Mo(V) in VMg₂N₃ (space group Cmc2₁, orthorhombic) was studied in HSE06 hybrid DFT, where its transition level above valence band (+1/0) equals 2.33 eV and its transition level below conduction band (+1/0) equals 0.72 eV.

V(Si) in Li₃NaSiO₄ (space group I4₁/a, tetragonal) was studied in r2SCAN with HSE06 band edges (remark: further charges may be stable), where its transition level above valence band (+3/+2) equals 0.02 eV, its transition level below conduction band (+3/+2) equals 6.45 eV, its transition level above valence band (+2/+1) equals 1.42 eV, its transition level below conduction band (+2/+1) equals 5.06 eV, its transition level above valence band (+1/0) equals 1.93 eV and its transition level below conduction band (+1/0) equals 4.54 eV.